We ran r2SCAN+rVV10 on AsTeSe (C2/m) and found that its shear elastic modulus is 13.3 GPa, its Young's modulus E is 34.2 GPa, its transverse contraction ratio is 0.28, its mass density is 5.52 g cm⁻³, its K is 22.3 GPa and its universal elastic anisotropy index is 2.4.

When a substitutional N impurity at the O site in BaAl(BO3)F2 (P-62c) is calculated with r2SCAN with HSE06 band edges, the emission FWHM at 300 K for electron capture in charge state 0 is 0.89 eV.

We ran HSE06 on B2 TlCl and found that its maximum phonon frequency at Γ with the non-analytical term correction is 155 cm-1 and its LO phonon frequency at Γ is 155 cm-1. As measured, TlCl (Pm-3m) has a zone-centre LO phonon of 158 cm⁻¹ (infrared reflectivity oscillator fit).

When KYHg2F8 (Pmmm) is calculated with r2SCAN shifted to the HSE06 gap, the long-wavelength index of refraction is 1.61, the optical dielectric constant is 2.61, the n at 589 nm is 1.63, the zero-frequency electronic birefringence Δn(0) is 0.018, the double refraction for 589 nm light is 0.019 and the Abbe value is 46.